First-principles data

Calculations on LaAg3Al2 (Cmcm) with DFT-r2SCAN yield an electrons per atom (filled shells, Al 3p) of 2.6 and a band centre from the Fermi level (filled shells, Al 3p) of -3.05 eV.
With DFT-r2SCAN, we obtain for CaNiRh2C (P4/mmm) an electrons per atom (filled shells, Ni 3d) of 8.8, a band centre from the Fermi level (filled shells, Ni 3d) of -1.86 eV, an electrons per atom (filled shells, Rh 4d) of 8.3, a band centre from the Fermi level (filled shells, Rh 4d) of -2.65 eV, an electrons per atom (filled shells, C 2p) of 3.3 and a band centre from the Fermi level (filled shells, C 2p) of -5.57 eV.